{"compound": "MoIn2SbO8", "space_group": "Cmmm", "method": "r²SCAN+U", "ΔE_hull [meV per atom]": 6, "ρ_calc [g/cm³]": 6.54, "formation energy with SOC [eV/atom]": -1.885}
{"compound": "Ge4SeS3", "space_group": "P-1", "method": "r²SCAN+rVV10", "ΔE_hull [meV per atom]": 27, "atomization energy per atom [eV/atom]": 3.78, "ρ_calc [g/cm³]": 4.44}